MgFeAlTe$_{4}$ [No. 156] by r2SCAN → magnetic moment per atom 0.00 Bohr magnetons per atom
SrSi$_{7}$N$_{10}$ [No. 7], N interstitial by r²SCAN with HSE06 band edges → E$_{ZPL}$ (hole capture, initial charge -1) 2.85 eV, reorganization energy for hole capture by the q = -1 defect 1.44 eV, average phonon energy for hole capture in charge state -1 77 meV, classical activation barrier to radiationless hole capture at a centre of charge -1 0.35 eV, luminescence band maximum for radiative capture of a hole by the defect with charge -1 1.41 eV, FWHM at 300 K of the luminescence from hole capture by a centre of charge -1 0.82 eV
In$_{3}$Ga$_{4}$P$_{6}$As [No. 160] by PET-OMat-S (machine-learned potential) → Hill shear modulus 36.93 GPa, Hill-averaged Young's modulus 93.05 GPa, C$_{11}$ 118.0 GPa, C$_{12}$ 40.15 GPa, C$_{13}$ 32.35 GPa, C$_{33}$ 135.9 GPa
Cs2MgCl4 [Pnma] by r²SCAN+rVV10 → theoretical electronic band gap 5.78 eV
rhombohedral LaGaO$_{3}$ [No. 167], Zr dopant on a La site, at the allowed chemical potentials that minimize its formation energy by r²SCAN with HSE06 band edges (remark: further charges may be stable) → energy of formation for net charge +1 with the electron chemical potential at the VBM -1.37 eV, energy of formation for net charge -1 with the electron chemical potential at the VBM 8.95 eV
HfZrN$_{2}$O [No. 107] by r2SCAN → lowest q = 0 optical phonon frequency ν$_{opt}$ (minus sign if imaginary) 174.3 cm^-1, lattice thermal conductivity (κ$_{xx}$ + κ$_{yy}$ + κ$_{zz}$)/3 at 300 K 23.48 W m⁻¹ K⁻¹, κ$_{l}$,avg (300 K, no isotope scattering) 23.64 W m⁻¹ K⁻¹
MnFeIr4Ga2 [P4/mmm] by r2SCAN (remark: metallic, and in good metals electrons carry most of the heat) → Pugh's ductility index (B/G) 2.32, longitudinal wave speed c$_{L}$ 5.04 km s⁻¹, transverse acoustic velocity 2.64 km s⁻¹, mean sound velocity v$_{m}$ 2.95 km s⁻¹, Debye temperature (Θ$_{D}$) 366 K, κ$_{L}$,min 1.0 W m⁻¹ K⁻¹
Y2Ge9 [Pmmn] by r2SCAN → bare plasma frequency ω$_{pl}$ 3.98 eV, v$_{F}$,rms 6.55 ×10⁵ m/s, ρλ 21.9 ×10⁻¹⁶ Ω m², smallest principal plasma frequency 1.97 eV, maximum plasma energy ħω_p 5.20 eV, ρλ along the most favorable axis 13.3 ×10⁻¹⁶ Ω m²
HoIrSn [No. 189] by r2SCAN → absorption cross section per unit volume of a small sphere in water from 400 to 700 nm 11 μm²/μm³, absorption cross section per unit volume of a small sphere in water from 700 to 1350 nm 7.0 μm²/μm³
MnB$_{4}$ [No. 14] by r2SCAN → cohesive energy 5.81 eV/atom
LiPdF$_{3}$ [No. 71] by r2SCAN → energy separation ΔE to the next valence band 0.00 eV
BaNi$_{2}$SnSb [No. 129] by r2SCAN → hyperbolic bandwidth 0.00 eV, average interband ε₂ between 800 and 2500 nm 24